DFT results

## Na3ScCr2S6 (C2/m)
r2SCAN results
E above hull: 16 meV per atom
cohesive energy per atom: 4.17 eV per atom
calculated density: 3.06 g/cm3

## LiPb2GaCl6 (R3)
r²SCAN+rVV10 results
E above hull: 118 meV per atom
cohesive energy per atom: 3.25 eV per atom
calculated density: 4.21 g/cm3
spin-orbit-corrected formation energy per atom: -1.317 eV per atom

## SrAl2Te4 (I4/m)
r²SCAN+rVV10 results
E above hull: 80 meV per atom
cohesive energy per atom: 3.70 eV per atom
calculated density: 4.54 g/cm3
spin-orbit-corrected formation energy per atom: -0.910 eV per atom

## CuScS₂ (Pnma)
r2SCAN results
E above hull: 12 meV per atom
cohesive energy per atom: 4.94 eV per atom
calculated density: 3.94 g/cm3

## scheelite-type SmAsO₄
r2SCAN results
remark: 4f levels left out
E above hull: 0.0 meV per atom
calculated density: 6.52 g/cm3

## Rb₂CaUTe₄ (P2/m)
r²SCAN+rVV10 results
E above hull: 0.0 meV per atom
cohesive energy per atom: 3.89 eV per atom
calculated density: 5.24 g/cm3
spin-orbit-corrected formation energy per atom: -1.397 eV per atom

## Cs₃BiSe₃ (P2₁3)
r²SCAN+rVV10 results
E above hull: 0.0 meV per atom
cohesive energy per atom: 3.01 eV per atom
calculated density: 4.79 g/cm3
spin-orbit-corrected formation energy per atom: -1.126 eV per atom

## Li2CuCdCl6 (C2/c)
r²SCAN+U results
E above hull: 49 meV per atom
calculated density: 3.02 g/cm3

## Rb₂PtCl₄F₂ (I4/mmm)
r²SCAN+rVV10 results
E above hull: 43 meV per atom
cohesive energy per atom: 3.45 eV per atom
calculated density: 4.20 g/cm3
spin-orbit-corrected formation energy per atom: -1.812 eV per atom

## Ho2Ru2O7 (Fd-3m)
r2SCAN results
remark: 4f levels left out
E above hull: 0.0 meV per atom
calculated density: 8.28 g/cm3
net magnetisation without the 4f contribution: 0.00 μB per formula unit

## C₂₆H₂₄Br₂CoN₄O₈ (P1̄)
r²SCAN+rVV10 results
E above hull: 213 meV per atom
cohesive energy per atom: 5.02 eV per atom
calculated density: 1.83 g/cm3

## SrCaSe₂ (P4/nmm)
r²SCAN+rVV10 results
E above hull: 20 meV per atom
cohesive energy per atom: 4.73 eV per atom
calculated density: 4.21 g/cm3

## Na₃LiPb₂O₆ (C2/m)
r2SCAN results
E above hull: 0.0 meV per atom
cohesive energy per atom: 3.81 eV per atom
calculated density: 6.51 g/cm3
spin-orbit-corrected formation energy per atom: -1.478 eV per atom

## C₇H₇N₂NdO₈ (P1̄)
r²SCAN+rVV10 results
remark: 4f levels left out
E above hull: 147 meV per atom
calculated density: 2.61 g/cm3

## Cs₂B₂S₃O₁₃ (P2₁/c)
r2SCAN results
E above hull: 0.0 meV per atom
cohesive energy per atom: 4.89 eV per atom
calculated density: 3.25 g/cm3

## NaZnInCl6 (P-31c)
r²SCAN+rVV10 results
E above hull: 4 meV per atom
cohesive energy per atom: 3.08 eV per atom
calculated density: 3.26 g/cm3

## sillimanite (Al₂SiO₅)
r2SCAN results
E above hull: 0.0 meV per atom
cohesive energy per atom: 6.46 eV per atom
calculated density: 3.24 g/cm3
measured: density 3.24 g/cm³ (sillimanite)

## Mn₂SiF₈ (C2/m)
r²SCAN+U results
E above hull: 43 meV per atom
calculated density: 3.97 g/cm3

## RbPuH₂Cl₈ (P1̄)
r²SCAN+rVV10 results
E above hull: 45 meV per atom
cohesive energy per atom: 3.13 eV per atom
calculated density: 3.06 g/cm3
spin-orbit-corrected formation energy per atom: -1.516 eV per atom

## SrZn₂N₂ (C2/m)
r2SCAN results
E above hull: 32 meV per atom
cohesive energy per atom: 3.26 eV per atom
calculated density: 6.05 g/cm3

## Rb₂TlAs (P2₁/m)
r²SCAN+rVV10 results
E above hull: 0.0 meV per atom
cohesive energy per atom: 2.19 eV per atom
calculated density: 4.84 g/cm3
spin-orbit-corrected formation energy per atom: -0.431 eV per atom

## KGeTe3 (P-1)
r²SCAN+rVV10 results
E above hull: 15 meV per atom
cohesive energy per atom: 2.97 eV per atom
calculated density: 4.63 g/cm3
spin-orbit-corrected formation energy per atom: -0.464 eV per atom

## KCu₂TaSe₄ (Ama2)
r²SCAN+rVV10 results
E above hull: 0.0 meV per atom
cohesive energy per atom: 4.37 eV per atom
calculated density: 5.44 g/cm3
spin-orbit-corrected formation energy per atom: -0.830 eV per atom

## CaCuCl₄ (P2₁/c)
r²SCAN+U+rVV10 results
E above hull: 56 meV per atom
calculated density: 2.83 g/cm3